Calculated properties

Crystal  Space group  Functional  Magnetic moment per formula unit [μB]
TaReNiB2  Imm2  GGA-PBEsol  0.00